First-principles data

Within r2SCAN, Ti2Ni2Pd2InAl (space group P-4m2) is found to have a Ti 3d projected DOS at the Fermi level (states/eV per Ti atom) of 1.41, a Ni 3d projected DOS at the Fermi level (states/eV per Ni atom) of 0.81, a Pd 4d projected DOS at the Fermi level (states/eV per Pd atom) of 0.33, an In 5s projected DOS at the Fermi level (states/eV per In atom) of 0.022, an In 5p projected DOS at the Fermi level (states/eV per In atom) of 0.35 and an Al 3p projected DOS at the Fermi level (states/eV per Al atom) of 0.40.

Within r2SCAN, the Ga4 V2 Zr1 (100) surface (space group I4/mmm) (terminated by 2 Ga over ZrV₂) is found to have a surface relaxation Δz of the outer Ga atoms (relative to the slab center, outward positive) of -0.03 Å.

Within vdW-DF-C09, Au1 Cd1 Rh1 Zn3 (space group I4/mmm) is found to have an average DOS within approximately ±0.4 eV of the Fermi level of 0.289 states/eV per atom.

Within r2SCANh, O4 Sb1 Sm1 (space group P1̄) is found to have an electronic dielectric constant of 3.90, a wavenumber of the lowest optical phonon at the Γ point of 72 cm^-1 and a highest phonon frequency at Γ with the non-analytical term correction of 808 cm^-1.

A statistically disordered mixed crystal of Sr₄Ir₀.₇₅Pd₀.₂₅O₆ (space group R3̄c) was studied in r2SCAN, where its mean absolute spin magnetic moment within Ir atomic spheres equals 0.47 Bohr magnetons.

Al3 Hf4 (space group P6/mmm) (+3% biaxial strain in the (0001) plane) was studied in r2SCAN, where its atomic volume equals 19.8 Å³ per atom.

Cr1 Ir8 (space group I4/mmm) was studied in r2SCAN, where its μ0M equals 0.043 T and its spin polarization at EF equals 15 %.

Within HSE06+SOC, mobile holes (h⁺) in La1 O12 Sr3 Ta3 (space group R3m) is found to have a Seebeck coefficient (1e+18 cm⁻³ doping, 900 K) of 824 μV K⁻¹, a Seebeck coefficient (1e+19 cm⁻³ doping, 900 K) of 626 μV K⁻¹, a Seebeck coefficient (1e+20 cm⁻³ doping, 900 K) of 428 μV K⁻¹ and a Seebeck coefficient (1e+21 cm⁻³ doping, 900 K) of 235 μV K⁻¹.